{"compound": "Cs3TlMo2O8", "space_group": "P-3m1", "method": "r²SCAN shifted to the HSE06 gap", "no(589 nm)": 1.90, "refractive index along the c axis at 589 nm": 1.91}
{"compound": "Na2C6O4Br2·4H2O", "space_group": "P-1", "method": "r²SCAN+rVV10 shifted to the HSE06 gap", "refractive index (589 nm, nearly ⊥ bc plane)": 1.60, "RI at 589 nm (5° from the c axis)": 1.88, "refractive index at 589 nm for light polarized at 24° to b": 2.25}
{"compound": "Cu2ZnSiSe3S", "space_group": "Cm", "method": "r²SCAN shifted to the HSE06 gap", "refractive index for 589 nm light polarised at an angle of 4° to the a-axis": 2.86, "refractive index for 589 nm light polarised parallel to the b-axis": 2.92, "refractive index at 589 nm nearly normal to the ab plane": 3.07}
{"compound": "Ac(OH)Br2", "space_group": "P21/m", "method": "r²SCAN+rVV10 shifted to the HSE06 gap", "refractive index for 589 nm light polarised at an angle of 48° to the a-axis": 1.93, "refractive index for 589 nm light polarised parallel to the b-axis": 1.94, "RI at 589 nm (31° from the c axis)": 1.95}
{"compound": "Bi2CsEu2Rb", "space_group": "P4mm", "method": "r²SCAN+rVV10 shifted to the HSE06 gap", "no(589 nm)": 2.60, "refractive index along the c axis at 589 nm": 2.63}
{"compound": "Cl6Cs2KMn", "space_group": "I4/mmm", "method": "r²SCAN+U+rVV10 shifted to the HSE06 gap", "no(589 nm)": 1.81, "refractive index along the c axis at 589 nm": 1.60}
{"compound": "Br4Cl3SeTi3", "space_group": "P3", "method": "r²SCAN+U+rVV10 shifted to the HSE06 gap", "no(589 nm)": 2.46, "refractive index along the c axis at 589 nm": 2.21}
{"compound": "MgCdTe2", "space_group": "Cm", "method": "r²SCAN+rVV10 shifted to the HSE06 gap", "refractive index for 589 nm light polarised at an angle of 4° to the a-axis": 2.68, "refractive index at 589 nm nearly normal to the ab plane": 2.69, "refractive index for 589 nm light polarised parallel to the b-axis": 2.70}
{"compound": "S6TbY3", "space_group": "P2_1/m", "method": "r²SCAN shifted to the HSE06 gap", "n (E ∥ a, λ = 589 nm)": 2.62, "refractive index for 589 nm light polarised parallel to the b-axis": 2.65, "refractive index at 589 nm normal to the ab plane": 2.66}
{"compound": "AgK2PS4", "space_group": "P-1", "method": "r²SCAN+rVV10 shifted to the HSE06 gap", "refractive index at 589 nm for light polarized at 15° to b": 2.11, "refractive index at 589 nm nearly normal to the ab plane": 2.17, "refractive index for 589 nm light polarised at an angle of 10° to the a-axis": 2.19}
{"compound": "FrLiMgTe2", "space_group": "I-4m2", "method": "r²SCAN shifted to the HSE06 gap + SOC", "no(589 nm)": 2.37, "refractive index along the c axis at 589 nm": 2.35}
{"compound": "RbK2OI", "space_group": "P4/mmm", "method": "r²SCAN+rVV10 shifted to the HSE06 gap", "no(589 nm)": 1.81, "refractive index along the c axis at 589 nm": 1.87}
{"compound": "Ba3CeNi2O8", "space_group": "P-3m1", "method": "r²SCAN+U shifted to the HSE06 gap", "no(589 nm)": 2.10, "refractive index along the c axis at 589 nm": 2.35}
{"compound": "diaspore-type HO2Sc", "method": "r²SCAN shifted to the HSE06 gap", "n (E ∥ a, λ = 589 nm)": 1.84, "refractive index for 589 nm light polarised parallel to the b-axis": 1.89, "refractive index along the c axis at 589 nm": 1.86}
{"compound": "Rb4K2In2O5", "space_group": "C2/m", "method": "r²SCAN shifted to the HSE06 gap", "refractive index for 589 nm light polarised at an angle of 8° to the a-axis": 1.94, "refractive index for 589 nm light polarised parallel to the b-axis": 1.94, "refractive index at 589 nm nearly normal to the ab plane": 2.33}
{"compound": "C16H14N2O3S", "space_group": "P-1", "method": "r²SCAN+rVV10 shifted to the HSE06 gap", "RI at 589 nm (41° from the c axis)": 1.62, "refractive index at 589 nm for light polarized at 49° to b": 1.89, "refractive index for 589 nm light polarised at an angle of 27° to the a-axis": 2.19}
{"compound": "LiTl2SrBr5", "space_group": "Cmc21", "method": "r²SCAN shifted to the HSE06 gap + SOC", "n (E ∥ a, λ = 589 nm)": 2.14, "refractive index for 589 nm light polarised parallel to the b-axis": 2.08, "refractive index along the c axis at 589 nm": 2.06}
{"compound": "Nd2GeB2O8", "space_group": "Pbcn", "method": "r²SCAN shifted to the HSE06 gap", "n (E ∥ a, λ = 589 nm)": 1.89, "refractive index for 589 nm light polarised parallel to the b-axis": 1.84, "refractive index along the c axis at 589 nm": 1.84}
{"compound": "Ag2HfF6", "space_group": "C2/c", "method": "r²SCAN shifted to the HSE06 gap", "RI at 589 nm (31° from the c axis)": 1.67, "refractive index for 589 nm light polarised parallel to the b-axis": 1.68, "refractive index for 589 nm light polarised at an angle of 36° to the a-axis": 1.70}
{"compound": "C12H17AlK4O18", "space_group": "P-1", "method": "r²SCAN+rVV10 shifted to the HSE06 gap", "refractive index at 589 nm for light polarized at 22° to b": 1.55, "refractive index for 589 nm light polarised at an angle of 25° to the a-axis": 1.57, "RI at 589 nm (27° from the c axis)": 1.61}
{"compound": "F2NaRb", "space_group": "P4/nmm", "method": "r²SCAN shifted to the HSE06 gap", "no(589 nm)": 1.39, "refractive index along the c axis at 589 nm": 1.40}
{"compound": "pseudocubic CdIn2Se4", "method": "r²SCAN+rVV10 shifted to the HSE06 gap", "no(589 nm)": 2.85, "refractive index along the c axis at 589 nm": 2.92}
{"compound": "KP", "space_group": "P2_12_12_1", "method": "r²SCAN+rVV10 shifted to the HSE06 gap", "n (E ∥ a, λ = 589 nm)": 3.31, "refractive index for 589 nm light polarised parallel to the b-axis": 2.63, "refractive index along the c axis at 589 nm": 2.54}
{"compound": "BaCr2O8Sr2", "space_group": "C2", "method": "r²SCAN+U shifted to the HSE06 gap", "refractive index for 589 nm light polarised at an angle of 3° to the a-axis": 2.18, "refractive index for 589 nm light polarised parallel to the b-axis": 2.28, "refractive index at 589 nm nearly normal to the ab plane": 2.38}
{"compound": "BeKScTe3", "space_group": "Cmcm", "method": "r²SCAN+rVV10 shifted to the HSE06 gap", "n (E ∥ a, λ = 589 nm)": 3.26, "refractive index for 589 nm light polarised parallel to the b-axis": 2.75, "refractive index along the c axis at 589 nm": 3.22}
{"compound": "CaPt4P6", "space_group": "C2/c", "method": "r²SCAN shifted to the HSE06 gap", "refractive index at 589 nm nearly normal to the ab plane": 4.49, "refractive index for 589 nm light polarised at an angle of 6° to the a-axis": 4.49, "refractive index for 589 nm light polarised parallel to the b-axis": 4.62}
{"compound": "CrS4Tm2", "space_group": "Pca2_1", "method": "r²SCAN shifted to the HSE06 gap", "n (E ∥ a, λ = 589 nm)": 3.41, "refractive index for 589 nm light polarised parallel to the b-axis": 1.80, "refractive index along the c axis at 589 nm": 2.67}
{"compound": "O12Rb2U3Zr", "space_group": "R-3m", "method": "r²SCAN shifted to the HSE06 gap + SOC", "no(589 nm)": 2.00, "refractive index along the c axis at 589 nm": 1.99}
{"compound": "Na2PuTbTe4", "space_group": "P2/m", "method": "r²SCAN+rVV10 shifted to the HSE06 gap", "refractive index at 589 nm normal to the ab plane": 2.65, "refractive index for 589 nm light polarised parallel to the b-axis": 2.80, "n (E ∥ a, λ = 589 nm)": 3.01}
{"compound": "Bi3MnO7", "space_group": "Pm", "method": "r²SCAN+U shifted to the HSE06 gap", "refractive index (589 nm, nearly ⊥ bc plane)": 2.48, "RI at 589 nm (7° from the c axis)": 2.85, "refractive index for 589 nm light polarised parallel to the b-axis": 3.01}
{"compound": "F6Ni2Pd", "space_group": "P-31m", "method": "r²SCAN+U shifted to the HSE06 gap", "no(589 nm)": 1.68, "refractive index along the c axis at 589 nm": 1.67}
{"compound": "NaTl2NbSe4", "space_group": "I-4", "method": "r²SCAN+rVV10 shifted to the HSE06 gap", "no(589 nm)": 3.00, "refractive index along the c axis at 589 nm": 2.95}